Simulation summary

Within DFT-r2SCAN, Mg5Rh6Te (Cmmm, orthorhombic) is found to have an interband ε_2 at 0.5 eV of 38, an interband ε_2 at 0.75 eV of 31, an interband ε_2 at 1 eV of 34, an interband ε_2 at 1.25 eV of 24, an interband ε_2 at 1.5 eV of 23 and an interband ε_2 at 2 eV of 19. Within DFT-r2SCAN, Cu substituting for Ir (CuIr) in Ca3Ir4Si4 (I-42m, tetragonal) (substituted fraction x = 1/12) is found to have an a of 7.418 Å, a cell length c of 7.414 Å, an avg. dopant–NN distance (4 neighbors) of 2.442 Å and a lattice volume change on a per-atom basis of -0.204 %. Within DFT-r2SCAN, Al7Ba2Pd (P-4m2, tetragonal) is found to have a magnitude of the Pd quadrupole coupling constant of 24.0 MHz and a highest ν_NQR(Pd) of 7.21 MHz. Within r²SCAN+U, Ru-1212 (Ru-1212) (P4/mbm, tetragonal) is found to have an electron occupation of the 5d subshell per gadolinium atom of 1.2, a mean energy of the filled gadolinium 5d states measured from the Fermi level of -3.35 eV, an electron occupation of the 4f subshell per gadolinium atom of 7.1, a mean energy of the filled gadolinium 4f states measured from the Fermi level of -2.89 eV, an electron occupation of the 3d subshell per copper atom of 9.2 and a mean energy of the filled copper 3d states measured from the Fermi level of -3.71 eV. Within r²SCAN with HSE06 band edges, P vacancy in NaZnP (P4/nmm) (remark: further charges may be stable) is found to have a charge-state transition level (+/0) referenced to the VBM of 1.23 eV, a donor ionization energy (+/0) of 0.54 eV, an acceptor ionization energy (0/-) of 1.35 eV and a charge-state transition level (0/-) under the CBM of 0.42 eV. GeP2S6 (R3, rhombohedral) was studied in r²SCAN + SOC (remark: The undoped crystal's own electrons and holes change the coefficient by 10 μV/K or more up to 10¹⁸ per cm³ at 900 K, and the second set's often at heavier doping and lower temperature too. Those values hang on the gap, and on giving electrons and holes the same relaxation time. r2SCAN usually makes a gap too narrow. HSE06 gives these bands a gap of 1.79 eV), where its undoped conductivity σ along lattice vector a divided by scattering time τ at 600 K equals 0.00016 ×10¹⁸ per Ω m s, its undoped conductivity σ along lattice vector a divided by scattering time τ at 900 K equals 0.013 ×10¹⁸ per Ω m s, its undoped electrical conductivity over relaxation time along the c axis at 600 K equals 6.7e-05 ×10¹⁸ per Ω m s and its undoped electrical conductivity over relaxation time along the c axis at 900 K equals 0.0047 ×10¹⁸ per Ω m s. Within DFT-r2SCAN, AuBaCu5P2 (P4/mmm, tetragonal) is found to have a calculated bandgap energy of 0.00 eV. Within DFT-r2SCAN, Cu2GaSTe2 (Cc, monoclinic) is found to have a density of states at the Fermi level of 0.43 per eV per atom. Within Stillinger-Weber (force field), Hg2S2Te3Zn3 (R3m, rhombohedral) (-0.5% biaxial strain parallel to (10-10)) is found to have a lowest zone-center optical phonon frequency (negative if imaginary) of 29.53 cm^-1. Within r²SCAN+rVV10, Mg2PaRb3Se6 (C2/m, monoclinic) is found to have a mean Bader charge on rubidium atoms of 0.78 e, a mean Bader charge on magnesium atoms of 1.69 e, a mean Bader charge on protactinium atoms of 2.22 e and a mean Bader charge on selenium atoms of -1.32 e. Within DFT-r2SCAN, CuSc3Zn2 (Cmmm, orthorhombic) is found to have a color coordinate L* of 72, a CIELAB a* of 1, a CIE b* of 1 and a colour coordinate C* (CIELAB) of 1. Within DD-r²SCANH with spin-orbit coupling, CuGeS7Y3 (P6_3, hexagonal) is found to have an energy by which the lowest direct gap exceeds the band gap with the DD-r2SCANH functional of 0.00 eV.